When Mo1 N6 Nb5 (Amm2, #38) is calculated with PBE, the cell volume V (24 atoms) is 254.6 Å³.
We ran MACE-MPA-0 (machine-learned potential) on SrSeS (Cc) and found that its conventional cell volume (12 atoms) is 338.7 Å³ and its volume per atom is 28.22 Å³.
We ran r2SCAN+rVV10 on LiReO4 (R-3) and found that its cell volume (hexagonal axes) is 616.7 Å³ and its number of atoms in the cell is 36.
We ran PBE+U on F5 Rb1 V1 (Pmc21, #26) and found that its volume of the conventional unit cell is 478.5 Å³ and its number of atoms in the cell is 28.